Q: What does r2SCAN give for LiCeNi4 [F-43m]?
A: The Bader volume averaged over Li sites is 3.4 Å^3, the Bader volume averaged over Ce sites is 19.0 Å^3 and the Bader volume averaged over Ni sites is 14.7 Å^3.

Task: estimate the r2SCAN result for Y2SnGe [#11].
Answer: Bader volume averaged over Y sites 17.6 Å^3, Bader volume averaged over Sn sites 34.8 Å^3 and Bader volume averaged over Ge sites 30.6 Å^3

Task: estimate the r2SCAN result for full-Heusler YPd2Sn.
Answer: Bader volume averaged over Y sites 14.0 Å^3, Bader volume averaged over Pd sites 20.8 Å^3 and Bader volume averaged over Sn sites 21.3 Å^3

Task: estimate the r2SCAN result for La5Co2Ga [I4/mcm].
Answer: Bader volume averaged over La sites 26.5 Å^3, Bader volume averaged over Co sites 24.1 Å^3 and Bader volume averaged over Ga sites 33.3 Å^3

Q: What does r²SCAN+U give for LiPm2FeO6 [R-3]?
A: The Bader volume averaged over Li sites is 2.6 Å^3, the Bader volume averaged over Pm sites is 15.1 Å^3, the Bader volume averaged over Fe sites is 5.9 Å^3 and the Bader volume averaged over O sites is 11.6 Å^3.

Q: What does r2SCAN give for LaPdAlSi2 [#119]?
A: The Bader volume averaged over La sites is 21.0 Å^3, the Bader volume averaged over Pd sites is 20.4 Å^3, the Bader volume averaged over Al sites is 7.7 Å^3 and the Bader volume averaged over Si sites is 21.3 Å^3.

Task: estimate the r2SCAN result for HfZrAg3 [P4/nmm].
Answer: Bader volume averaged over Hf sites 18.3 Å^3, Bader volume averaged over Zr sites 15.4 Å^3 and Bader volume averaged over Ag sites 20.4 Å^3

Q: What does r2SCAN give for FePt4Au [#123]?
A: The Bader volume averaged over Fe sites is 9.7 Å^3, the Bader volume averaged over Pt sites is 16.4 Å^3 and the Bader volume averaged over Au sites is 16.0 Å^3.

Task: estimate the r²SCAN+rVV10 result for C10H16N4O5 [#15].
Answer: Bader volume averaged over C sites 8.8 Å^3, Bader volume averaged over H sites 4.4 Å^3, Bader volume averaged over O sites 17.5 Å^3 and Bader volume averaged over N sites 14.5 Å^3

Task: estimate the r²SCAN+rVV10 result for Zr4SnTe5 [C2/m].
Answer: Bader volume averaged over Zr sites 15.7 Å^3, Bader volume averaged over Sn sites 32.0 Å^3 and Bader volume averaged over Te sites 38.5 Å^3